[PET-OMat-S (machine-learned potential)] monoclinic La2V2B3 [C2/m, no. 12]: ΔE_f = -0.03 eV atom⁻¹
[r²SCAN] tetragonal YSc2Ga [P4/mmm, no. 123]: Y magnetic moment = 0.09 Bohr magnetons, Sc magnetic moment = 0.08 Bohr magnetons
[r2SCAN + spin-orbit coupling] BaSr2GaO4F [I4/mcm], holes: maximum power factor per unit relaxation time (PF/τ) at 300 K = 15 ×10¹⁰ W/(m K² s), maximum power factor per unit relaxation time (PF/τ) at 600 K = 20 ×10¹⁰ W/(m K² s), maximum power factor per unit relaxation time (PF/τ) at 900 K = 21 ×10¹⁰ W/(m K² s)
[r²SCAN] orthorhombic Fr3RbF4 [Cmmm, no. 65]: convex hull distance ΔE_hull = 14 meV atom⁻¹, crystal density = 6.25 g/cm³, spin-orbit-corrected formation energy per atom = -2.778 eV atom⁻¹
[r2SCAN with HSE06 band edges] monoclinic K2Si2O5 [Cc, no. 9], K-site vacancy (V_K), crystallographic site 4a located at 0.16, 0.22, 0.6 (remark: further charges may be stable): number of unpaired spins in charge state 0 = 1, number of unpaired spins in charge state -1 = 0.00
[r2SCAN+rVV10 and r2SCAN] Ba(PF6)2 [P1]: electron Fröhlich coupling constant = 5.43, polaron binding energy for electrons = 215 meV, Frohlich coupling strength for holes = 30.7, ⟨ħω_LO⟩ = 36 meV
[r²SCAN] tetragonal CaZn7Sn8As16(100) surface [I-4, no. 82]: γ_surf = 0.62 J/m2
[r2SCAN+rVV10] (SnO2)0.74(Ga2O3)0.156(ZnO)0.104 glass (remark: a learned potential made the glass): mass per unit volume = 6.224 g/cm³, E-modulus = 129.171 GPa, mean cationic coordination number ⟨CN⟩ = 5.466, average bond length = 2.025 Å, formation energy = -1.792 eV atom⁻¹
[HISS] IrCo6Ni5 [Cmmm], +3% uniaxial strain along [001]: calculated bandgap energy = 0.00 eV
[HSE06] LiBr, (11-20) film, about 8 Å thick, with Cl for the outermost Br: calculated bandgap energy = 6.43 eV
[r²SCAN] monoclinic CuAu3Al2 [C2/m, no. 12]: electric field gradient V_zz at Cu = -2.59 ×10²¹ V/m², asymmetry parameter η of the Cu EFG tensor = 0.41, absolute value of eQV_zz/h at the copper nucleus = 13.8 MHz, max. NQR freq. (Cu) = 7.08 MHz
[HSE06 + spin-orbit coupling] monoclinic BiS2 [C2/m, no. 12]: Seebeck coefficient S of the undoped material in its most conductive direction at 900 K = -311 μV K⁻¹, 900 K undoped thermopower along the axis of second-highest σ = -48 μV K⁻¹, thermopower S at 900 K (undoped, direction of third-highest electrical conductivity) = -505 μV K⁻¹